Crystal; Space group; Theory; Result
Cd4SSe3; R3m; Stillinger-Weber (force field); "unit cell volume (hexagonal axes) 646.8 Å³; number of atoms in the cell 24"
C14 Mg2Y; No. 194; PBEsol; "unit cell volume (Z = 4) 304.0 Å³; volume per atom 25.33 Å³"